Calculated properties

We ran r2SCAN+rVV10 on AcMg$_2$Bi$_2$ (space group #164) and found that its plasma energy along the a direction is 4.34 eV, its ħω_p,b is 4.34 eV, its ω$_p$ (E ∥ c) is 1.29 eV and its free-carrier plasma frequency along the direction where it is highest is 4.34 eV.

We ran r2SCAN+rVV10 on C15 KBi$_2$ and found that its plasma energy along the a direction is 6.82 eV, its ħω_p,b is 6.82 eV, its ω$_p$ (E ∥ c) is 6.82 eV and its free-carrier plasma frequency along the direction where it is highest is 6.82 eV.